First-principles data

HSE06 with spin–orbit coupling run on BaTe3 (P-421m) finished: intrinsic thermopower at 900 K = -274 μV/K
DFT (r2SCAN) run on SnNaBr3 (Cmc21) (remark: doubtful: it includes the strain energy of another functional's geometry) finished: ΔHf = -1.30 eV per atom
DFT (r2SCAN) run on AuAs3 (Pmm2) finished: ρ × λ (worst axis) = 14.1 ×10⁻¹⁶ Ω m²
r²SCAN+rVV10 run on Sr2SbH (P4/nmm) finished: atomic volume = 26.8 Å³/atom
DFT (r2SCAN) run on Ba3Pd2Au2Ge4 (Immm) finished: interband imaginary permittivity ε″ at 3 eV = 7.0, interband imaginary permittivity ε″ at 5 eV = 6.5
DFT (r2SCAN) run on Rh2SrO4(010) slab (Pmmn), half a layer of Sr termination above 2 O, from the bulk band edges finished: surface EA = 0.69 eV
r²SCAN+rVV10 run on GdHBrCl (P-6m2) finished: splitting between the top valence band and the next same-spin band = 0.35 eV
HSE06 with spin–orbit coupling run on ScBiS3 (P21/m), holes finished: Seebeck coefficient (1e+18 cm⁻³ doping, 600 K) = 592 μV/K, Seebeck coefficient (1e+19 cm⁻³ doping, 600 K) = 394 μV/K, Seebeck coefficient (1e+20 cm⁻³ doping, 600 K) = 201 μV/K, Seebeck coefficient (1e+21 cm⁻³ doping, 600 K) = 43 μV/K